DFT results

PBE predicts that cubic Ni (Fm3̄m) has a unit cell volume of 43.50 Å³, a number of atoms in the cell of 4 and a volume per atom of 10.87 Å³.
PBE gives cubic Cd1 O1 (Fm3̄m) a unit cell volume (Z = 4) of 108.4 Å³.
r2SCAN+rVV10 predicts that SrGeO2Se (Cm) has a unit cell volume (Z = 6) of 647.4 Å³ and a volume per atom of 21.58 Å³.
PET-OMat-S (machine-learned potential) gives L10 FeNi2Ga (I4/mmm) a unit cell volume of 93.86 Å³, a number of atoms in the cell of 8 and a volume per atom of 11.73 Å³.